DFT results

Within r²SCAN+rVV10, ordered CdTe<sub>0.2</sub>Se<sub>0.8</sub> in Imm2 is found to have a cell volume of 590.6 Å³ and a number of atoms in the cell of 20.
Within PW91, AuNiCu<sub>4</sub>Ga<sub>4</sub> in P4mm is found to have a unit cell volume of 142.2 Å³ and a number of formula units Z of 1.
TaNbC2 in P4/mmm was studied in GGA-PBEsol, where its cell volume (4 atoms) equals 43.90 Å³.
Within MACE-MPA-0+D3(BJ) (machine-learned potential), Gd<sub>2</sub>Si<sub>2</sub>O<sub>7</sub> in P2<sub>1</sub>/c is found to have a volume of the conventional unit cell (Z = 2) of 294.1 Å³.
Within AM05, ZrS<sub>2</sub> in Pca2<sub>1</sub> is found to have a unit cell volume (Z = 4) of 234.1 Å³ and a volume per atom of 19.51 Å³.
Cs<sub>3</sub>Ag<sub>2</sub>PdCl<sub>9</sub> in P-3m1 was studied in r²SCAN+rVV10, where its volume of the conventional unit cell equals 392.2 Å³, its number of formula units Z equals 1 and its volume per atom equals 26.15 Å³.
MgZn2Be2Te5 in I-4m2 was studied in SCAN, where its cell volume V (60 atoms) equals 1607 Å³ and its volume per atom equals 26.79 Å³.
Within r²SCAN+rVV10, C12H12BiI3N2 in P-1 is found to have a volume of the conventional unit cell of 861.6 Å³ and a number of formula units Z of 2.
Cr<sub>2</sub>GeO<sub>5</sub> in P-1 was studied in r²SCAN+U, where its unit-cell volume equals 337.6 Å³ and its number of atoms in the cell equals 32.
Within r²SCAN+U, K<sub>2</sub>Sr<sub>3</sub>Mn<sub>2</sub>(P<sub>2</sub>O<sub>7</sub>)<sub>3</sub> in P2<sub>1</sub> is found to have a volume of the unit cell of 962.2 Å³ and a number of atoms in the cell of 68.
BaCd<sub>2</sub>AgZn in I4mm was studied in r²SCAN, where its cell volume (Z = 2) equals 255.8 Å³.
CsHgAlP2 in C2/m was studied in PET-MAD-S 1.6 (machine-learned potential), where its cell volume equals 573.9 Å³, its number of atoms in the cell equals 20 and its volume per atom equals 28.69 Å³.